formula & symmetry & functional & result \\
\hline
Ta14NbW & Cmmm, No. 65 & r2SCAN & Re(ε) at 633 nm -3.2; imaginary part of the relative permittivity at 633 nm 8.3 \\
NaGaS2 & P-3m1, No. 164 & r2SCAN & formation enthalpy -1.01 eV/atom \\